Simulation summary

With r2SCAN+U, we obtain for K2CoCr4O14·2H2O in P-1 an absolute value of eQV_zz/h at the cobalt nucleus of 98.6 MHz and a highest nuclear quadrupole resonance frequency of cobalt of 20.8 MHz.
Calculations on monoclinic Ag₂CuPd₂ in C2/c, #15 with DFT (r2SCAN) yield an absolute value of eQV_zz/h at the copper nucleus of 6.44 MHz, a highest nuclear quadrupole resonance frequency of copper of 3.36 MHz, a V_zz at the Ag nucleus of -2.14 ×10²¹ V/m² and a quadrupole asymmetry parameter for silver of 0.79.
With DFT (r2SCAN), we obtain for monoclinic CoNiPt in P2₁/m, #11 an absolute value of eQV_zz/h at the cobalt nucleus of 9.44 MHz and a V_zz at the Ni nucleus of 0.65 ×10²¹ V/m².
With r2SCAN+U, we obtain for Rb2CrPu3O12 in C2/m an absolute value of eQV_zz/h at the chromium nucleus of 8.05 MHz and a highest nuclear quadrupole resonance frequency of chromium of 4.10 MHz.
Calculations on triclinic Br₈Li₂NpSr in P-1, #2 with r2SCAN+U yield an absolute value of eQV_zz/h at the strontium nucleus of 35.0 MHz and a highest nuclear quadrupole resonance frequency of strontium of 5.47 MHz.
Calculations on tetragonal Ge₄La₂MgRh₃ in P-4m2, #115 with DFT (r2SCAN) yield an absolute value of eQV_zz/h at the magnesium nucleus of 0.910 MHz and a highest nuclear quadrupole resonance frequency of magnesium of 0.273 MHz.
Calculations on monoclinic O₈P₂SrZr in C2/m, #12 with DFT (r2SCAN) yield an absolute value of eQV_zz/h at the zirconium nucleus of 37.3 MHz, a highest nuclear quadrupole resonance frequency of zirconium of 10.9 MHz, a V_zz at the P nucleus of -3.18 ×10²¹ V/m² and a quadrupole asymmetry parameter for phosphorus of 0.04.
With DFT (r2SCAN), we obtain for Na2Al2Si3O10·2H2O in Fdd2 an absolute value of eQV_zz/h at the aluminum nucleus of 1.45 MHz and a highest nuclear quadrupole resonance frequency of aluminum of 0.424 MHz.